Calculated properties

formula  symmetry  system  functional  result
Pt2GeSi  P2_1/m  -  revPBE  theoretical energy band gap 0.00 eV
RbCuBr3  Pm-3m  -  r2SCAN+rVV10  E_f -1.06 eV/atom
YCu2ScTe4  Cmm2  -  DFT (PBEsol)  crystal density 6.31 g/cm3
sinoite (disilicon dinitride oxide)  -  -2.4% uniaxial strain parallel to [100]  DFT (PBEsol)  electron band mass 0.64 m₀